First-principles data

HSE06 gives TlAs3O8 [C2/c, no. 15] a magnetic moment of 0.00 μB/formula unit.
r2SCANh predicts that CdAg16B15Se32 [I-4, no. 82] has a net moment of 0.00 μB/formula unit.